First-principles data

DFT-HSE06 gives rock-salt titanium carbide [Fm-3m] a unit cell volume (8 atoms) of 79.76 Å³.
DFT-r2SCAN gives Ag3 Au1 Hf2 [P4mm] a volume of the conventional unit cell of 110.2 Å³, a number of formula units Z of 1 and a volume per atom of 18.36 Å³.
SevenNet-l3i5+D3(BJ) (machine-learned potential) predicts that Al1 Cu1 F4 [Cmmm] has a cell volume V (Z = 2) of 141.2 Å³ and a volume per atom of 11.77 Å³.
MACE-MPA-0 (machine-learned potential) gives Hf3 In1 Zn2 [P4/mmm] a volume of the conventional unit cell of 115.4 Å³ and a number of formula units Z of 1.
DFT-r2SCAN predicts that Bi1 Cu1 I1 O6 [C2/c] has a unit cell volume (Z = 4) of 468.0 Å³.
r2SCAN+U gives Li13 Mn17 O40 [P-1] a cell volume V (Z = 1) of 672.0 Å³.
DFT (LDA) gives germanium carbide [P-6m2] a unit cell volume of 59.78 Å³, a number of atoms in the cell of 4 and a volume per atom of 14.95 Å³.
DFT-r2SCAN gives Br1 N1 Nb1 [Pmn2_1] a cell volume of 136.4 Å³ and a number of atoms in the cell of 6.
DFT-r2SCAN predicts that Ag1 Ta3 [Pm-3m] has a unit cell volume of 70.80 Å³, a number of formula units Z of 1 and a volume per atom of 17.70 Å³.
r2SCAN+rVV10 predicts that tin selenide [P-3m1] has a cell volume of 121.3 Å³ and a number of formula units Z of 2.
DFT (LDA) gives Rb4KH5 [R-3m] a cell volume (hexagonal axes) of 709.9 Å³, a number of formula units Z of 3 and a volume per atom of 23.66 Å³.
N12-SX predicts that Rb4HClBr2 [P2/m] has a cell volume of 296.9 Å³ and a number of atoms in the cell of 8.